| Compound | Space group | Functional | Heat capacity at constant volume (50 K) [J/(mol K)] | Heat capacity at constant volume (100 K) [J/(mol K)] | Heat capacity at constant volume (200 K) [J/(mol K)] | Heat capacity at constant volume (298 K) [J/(mol K)] | Heat capacity at constant volume (600 K) [J/(mol K)] | Heat capacity at constant volume (1000 K) [J/(mol K)] |
|---|---|---|---|---|---|---|---|---|
| monoclinic MgP₂O₆ | C2/c, no. 15 | r2SCAN | 16.2 | 49.5 | 104.4 | 138.6 | 189.0 | 209.7 |
| orthorhombic Ag₂SnTe₂Se | Cmc2₁, no. 36 | r2SCAN+rVV10 | 79.2 | 120.6 | 141.0 | 145.8 | 148.8 | 149.4 |
| tetragonal Li₄UO₅ | I4/m, no. 87 | r2SCAN | 21 | 76 | 158 | 197 | 234 | 244 |
| monoclinic PrAl₃(BO₃)₄ | C2/c, no. 15 | r2SCAN | 22 | 82 | 208 | 292 | 414 | 462 |
| tetragonal TbCo₂B₂ | I4/mmm, no. 139 | r2SCAN | 16.0 | 42.0 | 77.5 | 96.5 | 116.0 | 121.5 |
| CaZrN2 | R-3m | r2SCAN | 7.6 | 29.2 | 62.8 | 79.2 | 93.6 | 97.6 |
| monoclinic BiMnSe₂I | C2/m, no. 12 | r2SCAN+rVV10 | 62.5 | 99.5 | 117.5 | 121.5 | 124.0 | 124.5 |
| monoclinic BiScO₄ | P2/c, no. 13 | r2SCAN | 15.6 | 45.0 | 91.8 | 115.8 | 139.8 | 145.8 |
| monoclinic YScO₂Se | P2₁/m, no. 11 | r2SCAN | 20.5 | 50.5 | 86.5 | 103.0 | 118.5 | 122.5 |
| orthorhombic BaMn₂O₃ | Immm, no. 71 | r2SCAN+U | 27.0 | 67.8 | 112.2 | 129.6 | 144.0 | 147.6 |
| monoclinic Zn₂GeF₈ | C2/m, no. 12 | r2SCAN | 40 | 104 | 188 | 226 | 260 | 270 |
| monoclinic CuCo₃(PO₄)₄ | Pm, no. 6 | r2SCAN+U | 48 | 149 | 300 | 391 | 521 | 566 |
| rhombohedral ordered Zr₀.₇₅Ti₀.₂₅S₂ | R3̄m, no. 166 | r2SCAN+rVV10 | 14.7 | 36.3 | 59.7 | 67.2 | 72.9 | 74.1 |
| monoclinic Ca₂Ag₃RuO₆ | C2/m, no. 12 | r2SCAN | 62 | 119 | 202 | 244 | 283 | 293 |
| tetragonal ordered Mg₀.₅Hg₀.₅S | I4̄2d, no. 122 | r2SCAN | 15.2 | 27.4 | 40.8 | 45.4 | 48.6 | 49.4 |
| rhombohedral LiBa₃SbO₆ | R3̄c, no. 167 | r2SCAN | 60 | 126 | 199 | 232 | 262 | 270 |
| Cr3B7O13Cl | F-43c | r2SCAN+U | 36 | 101 | 226 | 324 | 485 | 552 |
| orthorhombic In₃SbS₂ | Pmn2₁, no. 31 | r2SCAN+rVV10 | 71.4 | 116.4 | 139.2 | 144.6 | 148.2 | 149.4 |
| monoclinic C₁₂H₁₀MnN₄O₁₀ | C2/c, no. 15 | r2SCAN+rVV10 | 78 | 174 | 296 | 392 | 618 | 762 |
| skutterudite CoAs₃ | - | r2SCAN | 14.8 | 48.8 | 80.8 | 90.4 | 97.2 | 98.8 |
| trigonal Mg₃BiSb | P3m1, no. 156 | r2SCAN+rVV10 | 48.0 | 86.0 | 111.5 | 118.5 | 123.0 | 124.0 |
| C11b FeAl₂ | - | r2SCAN | 4.8 | 23.7 | 52.2 | 63.0 | 71.7 | 73.5 |
| BaEr2Se4 | Pnma | r2SCAN+rVV10 | 75.6 | 134.4 | 163.1 | 169.4 | 172.9 | 174.3 |
| Rb₂Ni(SO₄)₂·6H₂O Tutton salt | - | r2SCAN+U | 105 | 202 | 322 | 409 | 558 | 639 |
| monoclinic KYSiS₄ | P2₁, no. 4 | r2SCAN | 44.8 | 93.1 | 136.5 | 154.0 | 168.7 | 172.2 |
| monoclinic Na₅PaS₅ | C2/m, no. 12 | r2SCAN | 70 | 167 | 236 | 256 | 270 | 273 |
| triclinic CuVF₆ | P1̄, no. 2 | r2SCAN | 30.4 | 77.6 | 135.2 | 163.2 | 188.8 | 195.2 |
| full-Heusler Ru₂TiSi | - | r2SCAN | 9.2 | 40.8 | 76.8 | 88.0 | 96.8 | 98.8 |
| monoclinic Ca₃CoIrO₆ | C2/c, no. 15 | r2SCAN+U | 33 | 102 | 186 | 224 | 260 | 268 |
| orthorhombic Ti₃InN | Cmcm, no. 63 | r2SCAN | 17.5 | 52.5 | 90.0 | 105.5 | 119.0 | 122.5 |
| hexagonal Gd₃CuSiS₇ | P6₃, no. 173 | r2SCAN | 72 | 158 | 239 | 268 | 290 | 296 |
| cubic BaY₂O₄ | Fd3̄m, no. 227 | r2SCAN | 27.3 | 68.6 | 123.9 | 147.0 | 166.6 | 171.5 |